First-principles data

formula & space group & case & functional & tensile surface stress averaged over directions [N/m] \\
\hline
Ba$_{2}$ZnO$_{2}$F$_{2}$ & I4/mmm & (110) slab, terminated by a half layer of O over Ba$_{2}$ZnF$_{2}$ & r²SCAN & -0.2 \\
MgCu$_{2}$ intermetallic & Fd-3m & (100) slab, terminated by a half layer of Cu over Mg & r²SCAN & 0.7 \\
lanthanum cobalt germanide LaCoGe$_{3}$ & I4mm & (100) slab, terminated by LaCoGe$_{3}$ over LaCoGe$_{3}$ & r²SCAN & 2.3 \\
Sc4NiPt2Zn & R-3m & (11-20) surface, ending in Sc4NiPt2Zn over Sc4NiPt2Zn & r²SCAN & 2.0 \\
ScFeC2 & P4/nmm & (001) surface, ending in ScC over C & r²SCAN & 4.0 \\
M'-LuTaO$_{4}$ & P2/c & (010) slab, terminated by 2 O over Lu & r²SCAN & 1.5 \\
FeNi$_{8}$ intermetallic & I4/mmm & (110) slab, terminated by 3 Ni over FeNi$_{2}$ & r²SCAN & 2.0 \\
SrPdIn4 & Cmcm & (112) surface, ending in In over Pd & r²SCAN & 0.7 \\
Zr$_{8}$O$_{3}$N & C2/m & (001) slab, terminated by a half layer of O over 2 Zr & r²SCAN & 0.3 \\
Sr$_{2}$P$_{4}$O$_{12}$·6H$_{2}$O & P-1 & (100) slab, terminated by Sr over O & r²SCAN & 0.1 \\
yttrium indium oxide Y$_{3}$InO & Pm-3m & (111) slab, terminated by a half layer of O over Y$_{3}$In & r²SCAN & 0.4 \\
CrV2S4 & C2/m & (100) surface, ending in half a plane of Cr over S & r²SCAN & -0.1 \\
Sb$_{2}$F$_{7}$ & P2$_{1}$/m & (101) slab, terminated by F over 3 F & r²SCAN+rVV10 & 0.1 \\
yttrium iridium oxide YIrO$_{5}$ & C2/c & (001) slab, terminated by a half layer of YO over O & r²SCAN & 0.9 \\
Y4Ge3 & I-43d & (100) surface, ending in half a plane of Ge over 2 Y & r²SCAN & 0.2 \\
La2Ir3PtAl4 & P-4m2 & (112) surface, ending in IrAl over La2IrPtAl2 & r²SCAN & 1.5 \\
MnTe2 & Pnnm & (010) surface, ending in Te over Mn & r²SCAN & 0.4 \\
ZnSnBi2 & I-42d & (101) surface, ending in half a plane of Bi over Zn & r²SCAN+rVV10 & 1.0 \\
titanium silicide Ti$_{5}$Si$_{3}$ & P6$_{3}$/mcm & (10-11) slab, terminated by a half layer of Ti over Si & r²SCAN & 2.0 \\
Zr$_{2}$N$_{2}$Se & P6$_{3}$/mmc & (0001) slab, terminated by a half layer of Se over Zr & r²SCAN & 0.1 \\
Ba4Fe3Se10 & P21/c & (011) surface, ending in Ba over Se & r²SCAN+rVV10 & 0.4 \\
Rb2O2 & Immm & (001) surface, ending in Rb over 2 O & r²SCAN & 0.0 \\
Cl6 Cs2 Ir1 & Fm$\bar{3}$m & (331) surface, terminated by 2 Cl, with CsCl beneath & r²SCAN+rVV10 & 0.1 \\
CeCr2Si2C & P4/mmm & (101) surface, ending in half a plane of CrC over Si & r²SCAN & 0.0 \\
zircon-type TbCrO$_{4}$ & - & (100) slab, terminated by O over TbCrO$_{2}$ & r²SCAN & 1.3 \\
Pd$_{2}$Al intermetallic & Pnma & (100) slab, terminated by Pd over Pd and Al & r²SCAN & 0.9 \\
YPSe$_{3}$S & P-1 & (011) slab, terminated by Se (out of YSe) over Se, P, Y (out of YSe) and S & r²SCAN+rVV10 & 0.0 \\
iridium fluoride IrF$_{3}$ & R-3c & (0001) slab, terminated by a half layer of Ir over 3 F & r²SCAN & 0.0 \\
samarium silver arsenide SmAgAs$_{2}$ & P4/nmm & (001) slab, terminated by a half layer of As over Sm & r²SCAN & -0.4 \\
TaPd2 & Immm & (011) surface, ending in Pd over Ta & r²SCAN & 3.6 \\
NaAu$_{2}$ intermetallic & Fd-3m & (110) slab, terminated by a half layer of Au over NaAu & r²SCAN & 0.4 \\
barium nickel oxide BaNi$_{4}$O$_{8}$ & R-3m & (0001) slab, terminated by a half layer of Ba over 4 O & r²SCAN & 0.2 \\